Calculated properties

Calculations on Dy3WO9B (P63, hexagonal) (temperature: 300 K) with r2SCAN yield a lattice thermal conductivity along the a axis of 2.4 W/m-K, a phonon thermal conductivity along b of 2.4 W/m-K and a κ_lat (c axis) of 3.3 W/m-K.
Calculations on Pt2SeS (P-4m2) (at 600 K) with r2SCAN yield a lattice thermal conductivity along the a axis of 23 W/m-K, a phonon thermal conductivity along b of 23 W/m-K and a κ_lat (c axis) of 20 W/m-K.